Simulation summary

We ran r2SCAN on Ba6IrPd2Au (R3) and found that its ω_p is 2.03 eV, its rms Fermi velocity ⟨v_F²⟩^(1/2) is 3.37 ×10⁵ m/s, its ρ·λ is 43.5 ×10⁻¹⁶ Ω m², its minimum plasma frequency is 1.85 eV, its plasma frequency along the direction where it is highest is 2.36 eV and its product of bulk resistivity and mean free path (ρ_0λ) along the optimal axis is 33.6 ×10⁻¹⁶ Ω m².

When Ba2RhSb (Amm2) is calculated with r²SCAN+rVV10, the ω_p is 1.78 eV, the rms Fermi velocity ⟨v_F²⟩^(1/2) is 3.93 ×10⁵ m/s, the ρ·λ is 66.7 ×10⁻¹⁶ Ω m², the minimum plasma frequency is 1.08 eV, the plasma frequency along the direction where it is highest is 2.60 eV and the product of bulk resistivity and mean free path (ρ_0λ) along the optimal axis is 36.3 ×10⁻¹⁶ Ω m².

We ran r2SCAN on Y2NiCu (P21/m) and found that its ω_p is 3.78 eV, its rms Fermi velocity ⟨v_F²⟩^(1/2) is 4.35 ×10⁵ m/s, its ρ·λ is 16.0 ×10⁻¹⁶ Ω m², its minimum plasma frequency is 2.93 eV, its plasma frequency along the direction where it is highest is 4.44 eV and its product of bulk resistivity and mean free path (ρ_0λ) along the optimal axis is 11.9 ×10⁻¹⁶ Ω m².

We ran r2SCAN on Y2Au12Si7 (P-3) and found that its ω_p is 3.24 eV, its rms Fermi velocity ⟨v_F²⟩^(1/2) is 4.81 ×10⁵ m/s, its ρ·λ is 25.2 ×10⁻¹⁶ Ω m², its minimum plasma frequency is 2.74 eV, its plasma frequency along the direction where it is highest is 4.07 eV and its product of bulk resistivity and mean free path (ρ_0λ) along the optimal axis is 16.8 ×10⁻¹⁶ Ω m².

When MgZr2 (Cmcm) is calculated with r2SCAN, the ω_p is 2.60 eV, the rms Fermi velocity ⟨v_F²⟩^(1/2) is 2.96 ×10⁵ m/s, the ρ·λ is 23.6 ×10⁻¹⁶ Ω m², the minimum plasma frequency is 1.84 eV, the plasma frequency along the direction where it is highest is 3.02 eV and the product of bulk resistivity and mean free path (ρ_0λ) along the optimal axis is 18.2 ×10⁻¹⁶ Ω m².

When Hf2Pt2CuZn (Ibam) is calculated with r2SCAN, the ω_p is 3.45 eV, the rms Fermi velocity ⟨v_F²⟩^(1/2) is 4.35 ×10⁵ m/s, the ρ·λ is 19.0 ×10⁻¹⁶ Ω m², the minimum plasma frequency is 3.22 eV, the plasma frequency along the direction where it is highest is 3.65 eV and the product of bulk resistivity and mean free path (ρ_0λ) along the optimal axis is 17.2 ×10⁻¹⁶ Ω m².

We ran r2SCAN on Zr4RhGa (I422) and found that its ω_p is 3.09 eV, its rms Fermi velocity ⟨v_F²⟩^(1/2) is 3.29 ×10⁵ m/s, its ρ·λ is 17.9 ×10⁻¹⁶ Ω m², its minimum plasma frequency is 2.24 eV, its plasma frequency along the direction where it is highest is 4.31 eV and its product of bulk resistivity and mean free path (ρ_0λ) along the optimal axis is 9.88 ×10⁻¹⁶ Ω m².

When SmNi4Sn2 (I4/mcm) is calculated with r2SCAN, the ω_p is 3.52 eV, the rms Fermi velocity ⟨v_F²⟩^(1/2) is 3.57 ×10⁵ m/s, the ρ·λ is 14.8 ×10⁻¹⁶ Ω m², the minimum plasma frequency is 3.19 eV, the plasma frequency along the direction where it is highest is 4.09 eV and the product of bulk resistivity and mean free path (ρ_0λ) along the optimal axis is 11.4 ×10⁻¹⁶ Ω m².

When La6AuZn2 (Fmmm) is calculated with r2SCAN, the ω_p is 3.07 eV, the rms Fermi velocity ⟨v_F²⟩^(1/2) is 3.57 ×10⁵ m/s, the ρ·λ is 20.8 ×10⁻¹⁶ Ω m², the minimum plasma frequency is 2.56 eV, the plasma frequency along the direction where it is highest is 3.34 eV and the product of bulk resistivity and mean free path (ρ_0λ) along the optimal axis is 16.7 ×10⁻¹⁶ Ω m².

We ran r2SCAN on CaAg2Ga5 (Immm) and found that its ω_p is 5.18 eV, its rms Fermi velocity ⟨v_F²⟩^(1/2) is 8.96 ×10⁵ m/s, its ρ·λ is 17.1 ×10⁻¹⁶ Ω m², its minimum plasma frequency is 4.73 eV, its plasma frequency along the direction where it is highest is 5.86 eV and its product of bulk resistivity and mean free path (ρ_0λ) along the optimal axis is 13.7 ×10⁻¹⁶ Ω m².

When Mg5Ru (C2/m) is calculated with r2SCAN, the ω_p is 4.46 eV, the rms Fermi velocity ⟨v_F²⟩^(1/2) is 5.97 ×10⁵ m/s, the ρ·λ is 15.3 ×10⁻¹⁶ Ω m², the minimum plasma frequency is 3.89 eV, the plasma frequency along the direction where it is highest is 5.02 eV and the product of bulk resistivity and mean free path (ρ_0λ) along the optimal axis is 12.3 ×10⁻¹⁶ Ω m².

We ran r2SCAN on LaMg2Cu2 (C2/m) and found that its ω_p is 4.17 eV, its rms Fermi velocity ⟨v_F²⟩^(1/2) is 5.46 ×10⁵ m/s, its ρ·λ is 16.6 ×10⁻¹⁶ Ω m², its minimum plasma frequency is 3.44 eV, its plasma frequency along the direction where it is highest is 4.92 eV and its product of bulk resistivity and mean free path (ρ_0λ) along the optimal axis is 12.3 ×10⁻¹⁶ Ω m².

We ran r2SCAN on SrMg6Zn2 (P4/mmm) and found that its ω_p is 6.32 eV, its rms Fermi velocity ⟨v_F²⟩^(1/2) is 8.86 ×10⁵ m/s, its ρ·λ is 11.4 ×10⁻¹⁶ Ω m², its minimum plasma frequency is 6.08 eV, its plasma frequency along the direction where it is highest is 6.45 eV and its product of bulk resistivity and mean free path (ρ_0λ) along the optimal axis is 10.8 ×10⁻¹⁶ Ω m².

We ran r2SCAN on Sc3Zn2Ga3 (Cmcm) and found that its ω_p is 2.67 eV, its rms Fermi velocity ⟨v_F²⟩^(1/2) is 3.56 ×10⁵ m/s, its ρ·λ is 26.1 ×10⁻¹⁶ Ω m², its minimum plasma frequency is 2.12 eV, its plasma frequency along the direction where it is highest is 2.98 eV and its product of bulk resistivity and mean free path (ρ_0λ) along the optimal axis is 21.0 ×10⁻¹⁶ Ω m².

When Cr2NiRh2 (C2/m) is calculated with r2SCAN, the ω_p is 2.75 eV, the rms Fermi velocity ⟨v_F²⟩^(1/2) is 2.48 ×10⁵ m/s, the ρ·λ is 17.5 ×10⁻¹⁶ Ω m², the minimum plasma frequency is 2.48 eV, the plasma frequency along the direction where it is highest is 3.05 eV and the product of bulk resistivity and mean free path (ρ_0λ) along the optimal axis is 14.9 ×10⁻¹⁶ Ω m².

We ran r2SCAN on HfTi4Os (C2/m) and found that its ω_p is 2.57 eV, its rms Fermi velocity ⟨v_F²⟩^(1/2) is 2.39 ×10⁵ m/s, its ρ·λ is 20.2 ×10⁻¹⁶ Ω m², its minimum plasma frequency is 2.40 eV, its plasma frequency along the direction where it is highest is 2.74 eV and its product of bulk resistivity and mean free path (ρ_0λ) along the optimal axis is 17.8 ×10⁻¹⁶ Ω m².

When LaPt2Ga2 (I4/mmm) is calculated with r2SCAN, the ω_p is 5.52 eV, the rms Fermi velocity ⟨v_F²⟩^(1/2) is 6.12 ×10⁵ m/s, the ρ·λ is 10.4 ×10⁻¹⁶ Ω m², the minimum plasma frequency is 3.56 eV, the plasma frequency along the direction where it is highest is 6.28 eV and the product of bulk resistivity and mean free path (ρ_0λ) along the optimal axis is 8.18 ×10⁻¹⁶ Ω m².

When Ag7Zn2Al2 (Imm2) is calculated with r2SCAN, the ω_p is 6.89 eV, the rms Fermi velocity ⟨v_F²⟩^(1/2) is 11.0 ×10⁵ m/s, the ρ·λ is 11.9 ×10⁻¹⁶ Ω m², the minimum plasma frequency is 6.32 eV, the plasma frequency along the direction where it is highest is 7.68 eV and the product of bulk resistivity and mean free path (ρ_0λ) along the optimal axis is 9.96 ×10⁻¹⁶ Ω m².

We ran r2SCAN on BaHf2CuP4 (Cmcm) and found that its ω_p is 2.59 eV, its rms Fermi velocity ⟨v_F²⟩^(1/2) is 4.09 ×10⁵ m/s, its ρ·λ is 32.4 ×10⁻¹⁶ Ω m², its minimum plasma frequency is 1.77 eV, its plasma frequency along the direction where it is highest is 3.24 eV and its product of bulk resistivity and mean free path (ρ_0λ) along the optimal axis is 20.8 ×10⁻¹⁶ Ω m².

When Y2OsB6 (Pbam) is calculated with r2SCAN, the ω_p is 1.54 eV, the rms Fermi velocity ⟨v_F²⟩^(1/2) is 3.69 ×10⁵ m/s, the ρ·λ is 82.6 ×10⁻¹⁶ Ω m², the minimum plasma frequency is 1.13 eV, the plasma frequency along the direction where it is highest is 1.73 eV and the product of bulk resistivity and mean free path (ρ_0λ) along the optimal axis is 69.7 ×10⁻¹⁶ Ω m².

We ran r2SCAN on Y4N3S (P63/mmc) and found that its ω_p is 3.22 eV, its rms Fermi velocity ⟨v_F²⟩^(1/2) is 6.35 ×10⁵ m/s, its ρ·λ is 31.3 ×10⁻¹⁶ Ω m², its minimum plasma frequency is 0.91 eV, its plasma frequency along the direction where it is highest is 3.89 eV and its product of bulk resistivity and mean free path (ρ_0λ) along the optimal axis is 21.9 ×10⁻¹⁶ Ω m².

We ran r2SCAN on SrAgSi (I-4m2) and found that its ω_p is 2.86 eV, its rms Fermi velocity ⟨v_F²⟩^(1/2) is 3.08 ×10⁵ m/s, its ρ·λ is 24.8 ×10⁻¹⁶ Ω m², its minimum plasma frequency is 2.63 eV, its plasma frequency along the direction where it is highest is 3.27 eV and its product of bulk resistivity and mean free path (ρ_0λ) along the optimal axis is 23.7 ×10⁻¹⁶ Ω m².

We ran r2SCAN on LaRhGa2 (P21/m) and found that its ω_p is 3.89 eV, its rms Fermi velocity ⟨v_F²⟩^(1/2) is 4.88 ×10⁵ m/s, its ρ·λ is 16.7 ×10⁻¹⁶ Ω m², its minimum plasma frequency is 3.74 eV, its plasma frequency along the direction where it is highest is 4.10 eV and its product of bulk resistivity and mean free path (ρ_0λ) along the optimal axis is 15.0 ×10⁻¹⁶ Ω m².

We ran r2SCAN on BaAg2Zn3 (Cmcm) and found that its ω_p is 4.29 eV, its rms Fermi velocity ⟨v_F²⟩^(1/2) is 5.65 ×10⁵ m/s, its ρ·λ is 16.5 ×10⁻¹⁶ Ω m², its minimum plasma frequency is 4.17 eV, its plasma frequency along the direction where it is highest is 4.45 eV and its product of bulk resistivity and mean free path (ρ_0λ) along the optimal axis is 15.3 ×10⁻¹⁶ Ω m².

When SrCo2Ga (P63/mmc) is calculated with r2SCAN, the ω_p is 4.38 eV, the rms Fermi velocity ⟨v_F²⟩^(1/2) is 6.66 ×10⁵ m/s, the ρ·λ is 19.0 ×10⁻¹⁶ Ω m², the minimum plasma frequency is 0.76 eV, the plasma frequency along the direction where it is highest is 5.34 eV and the product of bulk resistivity and mean free path (ρ_0λ) along the optimal axis is 12.9 ×10⁻¹⁶ Ω m².

When ScZr2Ru3 (P4/mmm) is calculated with r2SCAN, the ω_p is 5.26 eV, the rms Fermi velocity ⟨v_F²⟩^(1/2) is 7.82 ×10⁵ m/s, the ρ·λ is 14.5 ×10⁻¹⁶ Ω m², the minimum plasma frequency is 5.02 eV, the plasma frequency along the direction where it is highest is 5.37 eV and the product of bulk resistivity and mean free path (ρ_0λ) along the optimal axis is 14.0 ×10⁻¹⁶ Ω m².

We ran r2SCAN on Pt2InGe (Pmmn) and found that its ω_p is 6.45 eV, its rms Fermi velocity ⟨v_F²⟩^(1/2) is 9.37 ×10⁵ m/s, its ρ·λ is 11.5 ×10⁻¹⁶ Ω m², its minimum plasma frequency is 5.29 eV, its plasma frequency along the direction where it is highest is 7.49 eV and its product of bulk resistivity and mean free path (ρ_0λ) along the optimal axis is 8.23 ×10⁻¹⁶ Ω m².

When Fe4B3 (Pnma) is calculated with r2SCAN, the ω_p is 2.73 eV, the rms Fermi velocity ⟨v_F²⟩^(1/2) is 2.46 ×10⁵ m/s, the ρ·λ is 18.1 ×10⁻¹⁶ Ω m², the minimum plasma frequency is 1.91 eV, the plasma frequency along the direction where it is highest is 3.22 eV and the product of bulk resistivity and mean free path (ρ_0λ) along the optimal axis is 14.4 ×10⁻¹⁶ Ω m².

We ran r2SCAN on Mn2TiAl (P4/mmm) and found that its ω_p is 3.00 eV, its rms Fermi velocity ⟨v_F²⟩^(1/2) is 3.64 ×10⁵ m/s, its ρ·λ is 20.1 ×10⁻¹⁶ Ω m², its minimum plasma frequency is 0.20 eV, its plasma frequency along the direction where it is highest is 3.67 eV and its product of bulk resistivity and mean free path (ρ_0λ) along the optimal axis is 13.4 ×10⁻¹⁶ Ω m².

When Ca2Ga2Al (C2/m) is calculated with r2SCAN, the ω_p is 3.04 eV, the rms Fermi velocity ⟨v_F²⟩^(1/2) is 4.57 ×10⁵ m/s, the ρ·λ is 26.0 ×10⁻¹⁶ Ω m², the minimum plasma frequency is 2.16 eV, the plasma frequency along the direction where it is highest is 4.02 eV and the product of bulk resistivity and mean free path (ρ_0λ) along the optimal axis is 15.0 ×10⁻¹⁶ Ω m².

When Ni8GeSi2 (Immm) is calculated with r2SCAN, the ω_p is 3.45 eV, the rms Fermi velocity ⟨v_F²⟩^(1/2) is 3.42 ×10⁵ m/s, the ρ·λ is 15.0 ×10⁻¹⁶ Ω m², the minimum plasma frequency is 2.81 eV, the plasma frequency along the direction where it is highest is 3.86 eV and the product of bulk resistivity and mean free path (ρ_0λ) along the optimal axis is 11.7 ×10⁻¹⁶ Ω m².

When Y2ZnSe (R-3m) is calculated with r2SCAN, the ω_p is 3.44 eV, the rms Fermi velocity ⟨v_F²⟩^(1/2) is 4.69 ×10⁵ m/s, the ρ·λ is 20.6 ×10⁻¹⁶ Ω m², the minimum plasma frequency is 2.52 eV, the plasma frequency along the direction where it is highest is 3.82 eV and the product of bulk resistivity and mean free path (ρ_0λ) along the optimal axis is 16.9 ×10⁻¹⁶ Ω m².